{"compound": "cubic HgTe (mercury telluride)", "space_group": "F-43m", "method": "PBE+D3", "conventional cell volume [Å³]": 284.9, "number of atoms in the cell": 8, "volume per atom [Å³]": 35.62}
{"compound": "ZnSe (zinc selenide)", "method": "r2SCAN+D3(BJ)", "conventional cell volume [Å³]": 177.8, "number of atoms in the cell": 8}
{"compound": "orthorhombic Li2Ni3C2", "space_group": "Pbam", "method": "PBE", "conventional cell volume [Å³]": 124.3, "number of formula units Z": 2, "volume per atom [Å³]": 8.880}
{"compound": "rocksalt tin selenide", "method": "LDA", "conventional cell volume (Z = 4) [Å³]": 204.2}
{"compound": "cubic MnRhZn2", "space_group": "Fm-3m", "method": "r2SCAN", "conventional cell volume [Å³]": 217.8, "number of atoms in the cell": 16}
{"compound": "rhombohedral Li2ZrI6", "space_group": "R-3", "method": "r2SCAN+rVV10", "conventional cell volume (hexagonal axes) [Å³]": 916.9, "number of atoms in the cell": 27}
{"compound": "cubic LiPd2Sn", "space_group": "Fm-3m", "method": "r2SCAN", "conventional cell volume [Å³]": 249.4, "number of atoms in the cell": 16, "volume per atom [Å³]": 15.59}
{"compound": "orthorhombic CsKCl2", "space_group": "Cmcm", "method": "r2SCAN", "conventional cell volume [Å³]": 573.8, "number of formula units Z": 4, "volume per atom [Å³]": 35.86}
{"compound": "trigonal Ti2WMoCo8", "space_group": "P3m1", "method": "EAM (force field)", "conventional cell volume [Å³]": 155.7, "number of formula units Z": 1}
{"compound": "rhombohedral Cu2MoBr6", "space_group": "R-3", "method": "r2SCAN+rVV10", "conventional cell volume (hexagonal axes) [Å³]": 687.1, "number of formula units Z": 3}
{"compound": "cubic MgMnBi", "space_group": "F-43m", "method": "r2SCAN", "conventional cell volume [Å³]": 295.7, "number of formula units Z": 4}
{"compound": "hexagonal ordered Hf0.5Zr0.5AuAl", "space_group": "P-62m", "method": "PBEsol", "conventional cell volume (18 atoms) [Å³]": 326.2, "volume per atom [Å³]": 18.12}
{"compound": "wurtzite InAs", "space_group": "P63mc", "method": "PBEsol", "conventional cell volume (Z = 2) [Å³]": 113.0}
{"compound": "orthorhombic AgScSe2", "space_group": "P2_12_12_1", "method": "r2SCAN+rVV10", "conventional cell volume (Z = 4) [Å³]": 351.2, "volume per atom [Å³]": 21.95}
{"compound": "monoclinic Pb5HfO8", "space_group": "P2/m", "method": "r2SCAN+rVV10", "conventional cell volume [Å³]": 500.1, "number of atoms in the cell": 28}
{"compound": "monoclinic CaBi2O4", "space_group": "C2/c", "method": "r2SCAN", "conventional cell volume (Z = 16) [Å³]": 1978}
{"compound": "cubic NbIrCu4", "space_group": "F-43m", "method": "BLYP", "conventional cell volume (24 atoms) [Å³]": 330.1}
{"compound": "trigonal YCuS2", "space_group": "P3m1", "method": "HSE06", "conventional cell volume (Z = 1) [Å³]": 82.33}
{"compound": "tetragonal Hf3Ga2", "space_group": "P4/mbm", "method": "PBEsol", "conventional cell volume [Å³]": 188.7, "number of atoms in the cell": 10, "volume per atom [Å³]": 18.87}
{"compound": "orthorhombic Rh (rhodium)", "space_group": "Cmcm", "method": "r2SCAN", "conventional cell volume (20 atoms) [Å³]": 278.6}
{"compound": "FeSbO2F2", "space_group": "C2/c", "method": "r2SCAN+U", "conventional cell volume (24 atoms) [Å³]": 318.2}
{"compound": "2H-gallium arsenide", "method": "AM05", "conventional cell volume (Z = 2) [Å³]": 93.17}
{"compound": "TlScVCl6", "space_group": "P-31c", "method": "r2SCAN+U+rVV10", "conventional cell volume (18 atoms) [Å³]": 501.8, "volume per atom [Å³]": 27.88}
{"compound": "orthorhombic HfNb2O5", "space_group": "Immm", "method": "r2SCAN", "conventional cell volume [Å³]": 189.1, "number of formula units Z": 2, "volume per atom [Å³]": 11.82}